Computed values

r2SCAN meta-GGA run on Pr3OsO7 (space group Cmcm) finished: single-crystal elastic constant C11 = 278 GPa, single-crystal elastic constant C12 = 109 GPa, single-crystal elastic constant C13 = 121 GPa, single-crystal elastic constant C22 = 177 GPa, single-crystal elastic constant C23 = 48.0 GPa, single-crystal elastic constant C33 = 276 GPa
r2SCAN meta-GGA run on LaAg2Al5 (space group No. 71) finished: single-crystal elastic constant C44 = 31.1 GPa, single-crystal elastic constant C55 = 48.0 GPa, single-crystal elastic constant C66 = 52.9 GPa
r2SCAN meta-GGA run on Sr3Lu4O9 (space group R32) finished: single-crystal elastic constant C11 = 220 GPa, single-crystal elastic constant C12 = 101 GPa, single-crystal elastic constant C13 = 61.7 GPa, single-crystal elastic constant C33 = 243 GPa, single-crystal elastic constant C44 = 43.4 GPa, single-crystal elastic constant C14 = -3.3 GPa
r2SCAN meta-GGA run on MgGaAlO4 (space group No. 74) finished: single-crystal elastic constant C44 = 155 GPa, single-crystal elastic constant C55 = 145 GPa, single-crystal elastic constant C66 = 76.4 GPa